| compound | space group | theory | formation energy per atom [eV/atom] |
|---|---|---|---|
| intermetallic Mg2WRh3 | No. 123 | r2SCAN+D3(BJ) | -0.37 |
| Ac2FeNpO8 (actinium iron neptunium oxide) | No. 2 | r2SCAN+U | -2.94 |